Calculated properties

Crystal & Method & CBO (second layer relative to the first layer) [eV] & VBO (first layer relative to the second layer) [eV] & Calculated band gap of the first layer [eV] & Calculated band gap of the second layer [eV] \\
\hline
GaPSb (Sb content 62.5%)/aluminum phosphide, pseudomorphic on GaAs$_{0.98}$P$_{0.02}$(110) & HSE06 + spin-orbit coupling & -0.141 & 1.58 & 0.612 & 2.05 \\
Ge/Si0.125Ge0.875 on Si0.25Ge0.75(001) & HSE06 + spin-orbit coupling & 0.025 & 0.128 & 0.704 & 0.856 \\